Formula	Space group	Theory	Remark	Magnetic moment per atom [μB per atom]
intermetallic TbCu4In	F-43m, no. 216	r²SCAN	4f moments left out	0.00